When Ag2MgSiTe4 (space group I-42m) is calculated with r2SCAN+rVV10, the net moment is 0.00 μB/formula unit.
When Co₃GaY₄ (space group Pmm2) is calculated with AM05, the net moment is 0.95 μB/formula unit.
We ran r2SCAN+rVV10 on Cd5Te4Cl2 (space group R3m) and found that its net moment is 0.00 μB/formula unit.
When alpha-ClNZr (space group Pmmn) is calculated with DFT (r2SCAN), the net moment is 0.00 μB/formula unit.
When As₂CaO₇V (space group P2₁/c) is calculated with r2SCAN+U, the net moment is 0.00 μB/formula unit.
We ran DFT (PBEsol) on ReSi₂ (space group I4/mmm) and found that its net moment is 0.00 μB/formula unit.
When Al₂BNdO₆ (space group R32) is calculated with DFT (PBEsol) (remark: not the ground state), the net moment is 3.0 μB/formula unit.
We ran HSEsol on Cd₇Hg₁₆Mg₈S₃₂Sn (space group I-42m) and found that its net moment is 0.00 μB/formula unit.
We ran DFT (r2SCAN) on BCaMnO₄ (space group Ccc2) (remark: another spin order may be lower) and found that its net moment is 4.00 μB/formula unit.
When Sn₆TiW (space group C2/m) is calculated with DFT (PBEsol), the net moment is 0.30 μB/formula unit.
We ran r2SCANh on Fe₃Mg₃O₁₆P₄ (space group P1) and found that its net moment is 0.00 μB/formula unit.
When Fe₂Ni (space group Immm) is calculated with BEEF-vdW, the net moment is 5.82 μB/formula unit.